First-principles data

## 4H-SnS2 [P63mc]
r2SCAN+D3(BJ) results
conventional cell volume: 138.2 Å³
number of atoms in the cell: 6

## BiGaSb2S6 [R3m]
SevenNet-l3i5+D3(BJ) (machine-learned potential) results
conventional cell volume (hexagonal axes): 670.4 Å³
number of formula units Z: 3

## monoclinic TlCu2Se2O10 [C2/m]
SevenNet-0 (machine-learned potential) results
remark: doubtful: it relaxed to a cell whose proportions differ from the given one's by over 8%
conventional cell volume: 510.5 Å³
number of formula units Z: 2
volume per atom: 17.02 Å³

## orthorhombic HgMn5 [Cmmm]
PBEsol results
conventional cell volume (12 atoms): 148.0 Å³
volume per atom: 12.33 Å³

## hexagonal Zn4CuAs3 [P-6m2]
PBE results
conventional cell volume: 145.1 Å³
number of formula units Z: 1
volume per atom: 18.14 Å³

## orthorhombic PtMn2Ba4O10 [Cmce]
r2SCAN+U results
conventional cell volume (Z = 4): 982.6 Å³

## tetragonal Ga2InN2As [I-4m2]
MACE-MPA-0 (machine-learned potential) results
conventional cell volume: 199.2 Å³
number of atoms in the cell: 12

## tetragonal LuLiO2 [I4_1/amd]
AM05 results
conventional cell volume: 189.0 Å³
number of atoms in the cell: 16